DFT results

- Lu4Zr3O12 (P-1): r2SCAN Fröhlich coupling constant α for electrons 3.68, stabilisation energy of the electron polaron 274 meV, e⁻ polaron eff. mass 5.0 mₑ, effective longitudinal optical phonon frequency 71 meV
- K2CaV2O7 (P-1): r2SCAN Fröhlich coupling constant α for electrons 12.9, Fröhlich α (holes) 11.6, effective longitudinal optical phonon frequency 49 meV
- CuInS4Si (#82): r2SCAN Fröhlich coupling constant α for electrons 0.585, stabilisation energy of the electron polaron 19 meV, e⁻ polaron eff. mass 0.32 mₑ, Fröhlich α (holes) 1.35, Eb (hole polaron) 45 meV
- Cs2F6Si (#225): r2SCAN Fröhlich coupling constant α for electrons 5.21, stabilisation energy of the electron polaron 157 meV, e⁻ polaron eff. mass 2.3 mₑ, Fröhlich α (holes) 45.0, effective longitudinal optical phonon frequency 28 meV
- rhombohedral Al4C3: r2SCAN Fröhlich coupling constant α for electrons 0.615, stabilisation energy of the electron polaron 54 meV, e⁻ polaron eff. mass 0.40 mₑ, Fröhlich α (holes) 1.25, Eb (hole polaron) 110 meV, m* (hole polaron) 2.5 mₑ
- ordered Sr0.5Ca0.5As (#189): r2SCAN+rVV10 and r2SCAN Fröhlich coupling constant α for electrons 0.795, stabilisation energy of the electron polaron 21 meV, e⁻ polaron eff. mass 0.32 mₑ, Fröhlich α (holes) 0.799, Eb (hole polaron) 21 meV, m* (hole polaron) 0.62 mₑ
- Bi2O5Sr2 (#11): r2SCAN Fröhlich coupling constant α for electrons 2.12, stabilisation energy of the electron polaron 108 meV, e⁻ polaron eff. mass 0.97 mₑ, Fröhlich α (holes) 3.53, Eb (hole polaron) 183 meV, effective longitudinal optical phonon frequency 50 meV
- C12H10Cl2HgN2O4 (P-1): r2SCAN+rVV10 and r2SCAN Fröhlich coupling constant α for electrons 7.88, effective longitudinal optical phonon frequency 30 meV
- AlAuTe2 (#72): r2SCAN+rVV10 and r2SCAN Fröhlich coupling constant α for electrons 0.149, stabilisation energy of the electron polaron 5.4 meV, e⁻ polaron eff. mass 0.24 mₑ, Fröhlich α (holes) 0.200, Eb (hole polaron) 7.2 meV, m* (hole polaron) 0.37 mₑ
- B2BaBe2O6 (#70): r2SCAN Fröhlich coupling constant α for electrons 3.14, stabilisation energy of the electron polaron 168 meV, e⁻ polaron eff. mass 1.0 mₑ, Fröhlich α (holes) 7.12, effective longitudinal optical phonon frequency 51 meV
- ordered PtSe0.25S0.75 (#115): r2SCAN Fröhlich coupling constant α for electrons 0.211, stabilisation energy of the electron polaron 3.1 meV, e⁻ polaron eff. mass 1.0 mₑ, Fröhlich α (holes) 0.210, Eb (hole polaron) 3.1 meV
- BiIrTe (P213): r2SCAN Fröhlich coupling constant α for electrons 0.166, stabilisation energy of the electron polaron 3.2 meV, e⁻ polaron eff. mass 0.32 mₑ, Fröhlich α (holes) 0.156, Eb (hole polaron) 3.0 meV, m* (hole polaron) 0.29 mₑ
- lithium niobate-type MgO3Ti: r2SCAN Fröhlich coupling constant α for electrons 3.67, stabilisation energy of the electron polaron 350 meV, Fröhlich α (holes) 3.28, Eb (hole polaron) 310 meV, m* (hole polaron) 5.3 mₑ, effective longitudinal optical phonon frequency 90 meV
- Cu2InAlSe3S (P1): r2SCAN Fröhlich coupling constant α for electrons 0.227, stabilisation energy of the electron polaron 7.0 meV, e⁻ polaron eff. mass 0.13 mₑ, Fröhlich α (holes) 0.600, Eb (hole polaron) 19 meV, effective longitudinal optical phonon frequency 31 meV
- F2Hg3S2 (#199): r2SCAN Fröhlich coupling constant α for electrons 2.15, stabilisation energy of the electron polaron 50 meV, e⁻ polaron eff. mass 0.52 mₑ, effective longitudinal optical phonon frequency 23 meV
- BaO7SrTa2 (#71): r2SCAN Fröhlich coupling constant α for electrons 2.63, stabilisation energy of the electron polaron 184 meV, effective longitudinal optical phonon frequency 70 meV
- FeP4 (#20): r2SCAN Fröhlich coupling constant α for electrons 0.188, stabilisation energy of the electron polaron 9.3 meV, e⁻ polaron eff. mass 0.66 mₑ, effective longitudinal optical phonon frequency 49 meV
- CdZn3Se4 (P-43m): r2SCAN Fröhlich coupling constant α for electrons 0.390, stabilisation energy of the electron polaron 11 meV, e⁻ polaron eff. mass 0.13 mₑ, Fröhlich α (holes) 0.958, Eb (hole polaron) 28 meV, m* (hole polaron) 0.96 mₑ
- SbSBr (Pnma): r2SCAN+rVV10 and r2SCAN Fröhlich coupling constant α for electrons 2.25, stabilisation energy of the electron polaron 40 meV, e⁻ polaron eff. mass 0.72 mₑ, Fröhlich α (holes) 2.84, Eb (hole polaron) 52 meV, m* (hole polaron) 1.4 mₑ
- F3In (#167): r2SCAN Fröhlich coupling constant α for electrons 3.73, stabilisation energy of the electron polaron 167 meV, e⁻ polaron eff. mass 1.2 mₑ, Fröhlich α (holes) 9.65, effective longitudinal optical phonon frequency 43 meV
- Ag3GaIn2Se6 (#5): r2SCAN+rVV10 and r2SCAN Fröhlich coupling constant α for electrons 0.214, stabilisation energy of the electron polaron 5.1 meV, e⁻ polaron eff. mass 0.077 mₑ, Fröhlich α (holes) 0.481, Eb (hole polaron) 11 meV, effective longitudinal optical phonon frequency 24 meV
- NdSe2Tl (#166): r2SCAN+rVV10 and r2SCAN Fröhlich coupling constant α for electrons 2.17, stabilisation energy of the electron polaron 44 meV, e⁻ polaron eff. mass 1.2 mₑ, Fröhlich α (holes) 1.19, Eb (hole polaron) 24 meV, m* (hole polaron) 0.33 mₑ
- Y2TiMoO8 (I-4): r2SCAN Fröhlich coupling constant α for electrons 5.03, stabilisation energy of the electron polaron 362 meV, Fröhlich α (holes) 4.65, Eb (hole polaron) 331 meV, effective longitudinal optical phonon frequency 66 meV
- AgS2SeSrY (#63): r2SCAN Fröhlich coupling constant α for electrons 2.52, stabilisation energy of the electron polaron 68 meV, e⁻ polaron eff. mass 1.5 mₑ, Fröhlich α (holes) 2.49, Eb (hole polaron) 68 meV, m* (hole polaron) 1.5 mₑ
- O8Sr6Ti (#225): r2SCAN Fröhlich coupling constant α for electrons 3.38, stabilisation energy of the electron polaron 211 meV, e⁻ polaron eff. mass 1.9 mₑ, Fröhlich α (holes) 4.93, Eb (hole polaron) 316 meV, effective longitudinal optical phonon frequency 59 meV
- SrCaZnAsP (Cmc21): r2SCAN Fröhlich coupling constant α for electrons 0.781, stabilisation energy of the electron polaron 23 meV, e⁻ polaron eff. mass 0.41 mₑ, Fröhlich α (holes) 0.785, Eb (hole polaron) 23 meV, m* (hole polaron) 0.47 mₑ
- orthorhombic O12Sc2W3: r2SCAN Fröhlich coupling constant α for electrons 3.69, stabilisation energy of the electron polaron 275 meV, Fröhlich α (holes) 6.95, effective longitudinal optical phonon frequency 71 meV
- C6H6Li2O6 (C2/m): r2SCAN+rVV10 and r2SCAN Fröhlich coupling constant α for electrons 4.03, stabilisation energy of the electron polaron 295 meV, Fröhlich α (holes) 7.26, effective longitudinal optical phonon frequency 68 meV
- Ga5P3Se3 (Pmm2): r2SCAN Fröhlich coupling constant α for electrons 0.317, stabilisation energy of the electron polaron 10 meV, e⁻ polaron eff. mass 0.23 mₑ
- PRhS (#29): r2SCAN Fröhlich coupling constant α for electrons 0.122, stabilisation energy of the electron polaron 5.7 meV, e⁻ polaron eff. mass 0.49 mₑ, effective longitudinal optical phonon frequency 47 meV
- B2MgO6Zr (#148): r2SCAN Fröhlich coupling constant α for electrons 5.31, stabilisation energy of the electron polaron 444 meV, Fröhlich α (holes) 5.06, Eb (hole polaron) 424 meV, effective longitudinal optical phonon frequency 78 meV
- Na(CH4ON2)Cl·H2O (#5): r2SCAN+rVV10 and r2SCAN Fröhlich coupling constant α for electrons 2.71, stabilisation energy of the electron polaron 141 meV, e⁻ polaron eff. mass 0.99 mₑ, Fröhlich α (holes) 9.76, effective longitudinal optical phonon frequency 50 meV